Calculated properties

Cs2AgNiF6 [Cmmm]
functional: r2SCAN+U
formation energy per atom: -2.34 eV per atom

MoCu₂Al [F-43m]
functional: DFT (r2SCAN)
remark: doubtful: it includes the strain energy of another functional's geometry
formation energy per atom: 0.16 eV per atom

rock-salt LaSe [Fm-3m]
functional: DFT (LDA)
formation energy per atom: -2.05 eV per atom
observed: formation enthalpy = -2.065 eV/atom (298.15 K, derived from measured atomisation enthalpy, Knudsen effusion mass spectrometry)

Y₃TcRu₂ [P-3m1]
functional: DFT (r2SCAN)
formation energy per atom: -0.08 eV per atom

B1 NbC
functional: r2SCAN+rVV10
formation energy per atom: -0.67 eV per atom
observed: formation enthalpy = -138.1 kJ/mol, or -0.7157 eV/atom (cubic, 298 K)

CsLuSI2 [Pnma]
functional: DFT (PBE)
formation energy per atom: -1.64 eV per atom

Y₂Pt₃Al₂ [Pbam]
functional: DFT (r2SCAN)
formation energy per atom: -1.20 eV per atom

L12 Pd₃Au [Pm-3m]
functional: PET-OMAD-S (machine-learned potential)
formation energy per atom: -0.05 eV per atom

GdZnI₅ [P4/n]
functional: r2SCAN+rVV10
formation energy per atom: -1.14 eV per atom

CaZnOTe [P6₃mc]
functional: hybrid DFT (HSE06)
formation energy per atom: -1.69 eV per atom

Sr₆CaH₁₂Br₂ [P-6]
functional: DFT (r2SCAN)
formation energy per atom: -0.93 eV per atom

ThIrAs [I41md]
functional: DFT (PBE)
formation energy per atom: -1.05 eV per atom

BiThN₂I [Cmcm]
functional: r2SCAN+rVV10
formation energy per atom: -1.02 eV per atom

Ba₂TmRuO₆ [Fm-3m]
functional: DFT (r2SCAN)
formation energy per atom: -2.80 eV per atom

BaPt₂S₃ [P4₁2₁2]
functional: revPBE
remark: doubtful: it includes the strain energy of another functional's geometry
formation energy per atom: -0.93 eV per atom

Hg₂S₃O₁₀ [P2/c]
functional: DFT (r2SCAN)
formation energy per atom: -1.10 eV per atom